Calculations on orthorhombic Ca-Ni-Ir compound CaNi4Ir in Cmmm with r2SCAN yield an Im ε_inter at ħω = 3 eV of 11 and an Im ε_inter at ħω = 5 eV of 5.3.
With r2SCAN, we obtain for hexagonal Hf4GaAsN2 in P-6m2 an Im ε_inter at ħω = 0.5 eV of 55, an Im ε_inter at ħω = 0.75 eV of 40, an Im ε_inter at ħω = 1 eV of 36, an Im ε_inter at ħω = 1.25 eV of 29, an Im ε_inter at ħω = 1.5 eV of 25 and an Im ε_inter at ħω = 2 eV of 19.